DFT results

## trigonal VBiCsI6 (space group P312)
r2SCAN+U+rVV10 results
magnitude of the Bi quadrupole coupling constant: 16.3 MHz
highest NQR transition frequency for Bi: 2.71 MHz
V_zz at the V nucleus: 0.087 ×10²¹ V/m²
EFG asymmetry parameter η at the V site: 0.00
magnitude of the V quadrupole coupling constant: 0.109 MHz
highest NQR transition frequency for V: 0.023 MHz

## trigonal Al2Pd2MgSc (space group P-3m1)
DFT-r2SCAN results
worst-axis ρ_0λ: 10.7 ×10⁻¹⁶ Ω m²

## AsTeCl (space group P63mc)
rev-vdW-DF2 results
electron effective mass m*: 0.20 m_e

## covellite CuS (space group P63/mmc)
HSE06 with spin–orbit coupling results
intrinsic S at room temperature: 4 μV/K
intrinsic S at 600 K: 9 μV/K
intrinsic S at 900 K: 15 μV/K

## Er3Mn2Co7 (space group R-3m)
DFT-r2SCAN results
bulk modulus: 126 GPa

## BaGaTaO5 (space group C2/c)
DFT-r2SCAN results
electron effective mass m*: 0.83 m_e

## rhombohedral MgPdF6 (0001) on a tetragonal Ca3BN3 (110) substrate
r2SCAN+rVV10 results
work of separation per unit area: 2.64 J/m2
shortest distance across the interface: 1.61 Å

## tetragonal Na2KPO4 (space group I-42m), lattice fixed to that of KNa2AsO4
LAK results
calculated electronic band gap: 4.51 eV

## triclinic W2Ca2SrBa3O12 (space group P1)
DFT-r2SCAN results
energy above the hull (EAH): 8 meV atom⁻¹
cohesive energy per atom: 6.17 eV atom⁻¹
density ρ: 6.48 g/cm^3
energy of formation including the spin-orbit interaction: -3.056 eV atom⁻¹

## BiCuOSe (space group P4/nmm)
DFT-r2SCAN results
Bi c-axis RMS displacement at 298 K: 0.100 Å
u_rms,⊥c(Bi, 298 K): 0.100 Å
Cu c-axis RMS displacement at 298 K: 0.133 Å
u_rms,⊥c(Cu, 298 K): 0.150 Å
O c-axis RMS displacement at 298 K: 0.100 Å
u_rms,⊥c(O, 298 K): 0.087 Å

## hexagonal Pd3V (space group P6_3/mmc), (0001) plane strained biaxially by -0.75%
MEAM (force field) results
energy relative to the unstrained structure: 1.928 meV atom⁻¹
average in-plane stress (tensile positive): -2.908 GPa

## CaUSi2O7 (space group C2)
r2SCAN+U results
energy above the hull (EAH): 27 meV atom⁻¹
density ρ: 4.99 g/cm^3

## orthorhombic ZrAg2Rb2S4 (space group C222)
r2SCAN+rVV10 results
magnitude of the Zr quadrupole coupling constant: 0.262 MHz
highest NQR transition frequency for Zr: 0.071 MHz
V_zz at the S nucleus: 5.63 ×10²¹ V/m²
EFG asymmetry parameter η at the S site: 0.60
magnitude of the S quadrupole coupling constant: 9.45 MHz
highest NQR transition frequency for S: 5.00 MHz

## Sr3Ir4Sn4 (space group I-43m)
PBEsol with spin–orbit coupling results
total e–ph coupling constant: 0.64
relative contribution of the three lowest phonon branches to λ: 14 %
superconducting transition temperature: 2.4 K
T_c (anisotropic): 2.4 K
critical temperature T_c estimated with McMillan's equation: 2.6 K
superconducting transition temperature from the Allen–Dynes formula: 2.7 K

## tetragonal CuInSe2 (110)/cubic CuI (110) heterojunction
DFT-HSE06 results
remark: not checked against measurements
valence band offset of the film with respect to the substrate: -0.09 eV
conduction band offset of the film with respect to the substrate: -1.90 eV

## cubic Al3InAs4 (space group P-43m), Cd_In
r2SCAN, against HSE06's band edges results
defect acceptor level above the valence band edge: 0.18 eV
energy separation between the deepest defect level and the nearest band edge: 0.18 eV

## monoclinic IrMgCl6 (space group C2)
r2SCAN+rVV10 results
Drude plasma frequency: 1.02 eV
RMS Fermi velocity: 1.24 ×10⁵ m/s
ρ_0 × λ: 61.8 ×10⁻¹⁶ Ω m²
lowest free-carrier plasma energy: 0.87 eV
ω_p,max: 1.19 eV
ρ_0λ along the best axis: 48.5 ×10⁻¹⁶ Ω m²

## tetragonal GaCrY2C (space group P4/mmm)
r2SCAN with spin–orbit coupling results
orbital moment μ_L of Cr for spins parallel to the a axis: -0.020 μB

## trigonal GaNaSbH (space group P3m1)
DFT-r2SCAN results
electron eff. mass (ab plane): 0.20 m_e
electron effective mass along the c axis: 0.44 m_e

## interface between CuSe2 and 3C-SiC (100)
r2SCAN with HSE06 band edges results
remark: this method failed its lab check
φ_Bp: 2.11 eV

## monoclinic La2N2Se (space group C2/c), at 600 kelvin
DFT-r2SCAN results
frequency ω at which the normalized cumulative κ_L of 100 nm grains reaches 50%: 63 cm-1
frequency ω at which the normalized cumulative κ_L of 100 nm grains reaches 90%: 253 cm-1

## BaCu5Si2 (space group Immm)
DFT-r2SCAN results
unscreened Drude plasma frequency ħω_p: 4.67 eV
lowest bare plasma energy over all polarisations: 2.84 eV
lowest bulk plasmon energy: 12.25 eV
percentage of solar radiation absorbed by an opaque slab: 45 %
T_lum (film thickness 10 nm): 36 %
hyperbolic bandwidth: 0.50 eV

## trigonal Ni2ScP2 (space group P-3m1)
DFT-r2SCAN results
G-modulus: 56.9 GPa
E: 150 GPa
Poisson's ratio: 0.32
density ρ: 5.20 g/cm^3
bulk modulus: 139 GPa
elastic anisotropy index Aᵁ: 0.37

## monoclinic SnTi3O8 (space group P2)
DFT-r2SCAN results
average net Bader charge per Ti atom: 2.37 e
average net Bader charge per Sn atom: 2.62 e
average net Bader charge per O atom: -1.22 e